SrAlSiH in P-3m1
functional: HSE06+D3
cell volume V: 146.2 Å³
number of atoms in the cell: 8
volume per atom: 18.27 Å³

NbWMo2 in Cmm2
functional: PET-MAD-S 1.6 (machine-learned potential)
unit cell volume: 130.8 Å³
number of formula units Z: 2
volume per atom: 16.35 Å³

Ti2Ni2GaSb in I-42d
functional: DFT-r2SCAN
volume of the unit cell: 385.9 Å³
number of formula units Z: 4

Ru3P2 in P-3m1
functional: PET-OMAD-S (machine-learned potential)
conventional cell volume (Z = 1): 67.44 Å³

TlNiF6 in P-1
functional: r2SCAN+U
unit-cell volume: 102.6 Å³
number of formula units Z: 1

zincblende InSb in F-43m
functional: DFT (LDA)
cell volume: 270.0 Å³
number of atoms in the cell: 8

ZnSnO2 in P4mm
functional: PBE+D3(BJ)
unit cell volume: 67.08 Å³
number of atoms in the cell: 4

Li2CaY3S6 in C2/m
functional: DFT-r2SCAN
cell volume: 504.7 Å³
number of atoms in the cell: 24

AlBN2 in P3m1
functional: PET-MAD-S 1.6 (machine-learned potential)
unit cell volume (Z = 1): 32.83 Å³

Re3MoO12 in Cmmm
functional: DFT (LDA)
cell volume V (32 atoms): 423.3 Å³
volume per atom: 13.23 Å³

LaY2TaO7 in Cmcm
functional: DFT-r2SCAN
unit cell volume (44 atoms): 602.5 Å³
volume per atom: 13.69 Å³

Li3GdF6 in P4/nmm
functional: r2SCAN+rVV10
unit cell volume: 205.2 Å³
number of formula units Z: 2

CaTi3O5 in Cmcm
functional: DFT-r2SCAN
unit cell volume (36 atoms): 383.0 Å³

ordered MgTe0.2Se0.8 in I-4
functional: DFT-r2SCAN
cell volume V (20 atoms): 550.8 Å³
volume per atom: 27.54 Å³

InTi2RuO5 in P2_1/m
functional: r2SCAN+U
unit cell volume: 943.9 Å³
number of atoms in the cell: 72

LaYAlGaO6 in R3
functional: DFT-PBE
unit cell volume (hexagonal axes, Z = 3): 341.0 Å³
volume per atom: 11.37 Å³